Calculated properties

Formula  Symmetry  Method  Remark  Result
ScB3O6  C2  HSE06  -  total magnetic moment per formula unit 0.00 μB
Ba2 Mn1 Te3  Pnma  r²SCAN+rVV10  -  magnetic moment per formula unit 0.00 μB
CaN2  I4/mmm  r2SCAN  -  magnetic moment per formula unit 0.00 μB
LaCe3N  Pm-3m  PBE  -  magnetic moment 0.00 μB per formula unit
Au1 O1 Sc3  Pm$\bar{3}$m  PBE  -  net moment 0.00 μB/formula unit
MnZnSb2  P21/c  r²SCAN+rVV10  -  magnetic moment 0.00 μB per formula unit
Ga2GeSe  I-42d  rev-vdW-DF2  -  magnetic moment 0.00 μB/formula unit
Nb1 O4 V1  Cm  LDA  another spin order may be lower  magnetic moment 1.72 μB/formula unit